formula	space group	theory	average total dielectric constant (electronic + ionic)	average polar optical phonon energy ħω_po [meV]	mean phonon frequency [meV]
ordered ZnTe0.5Se0.5	P-4m2	DFT (r2SCAN)	10.0	28	18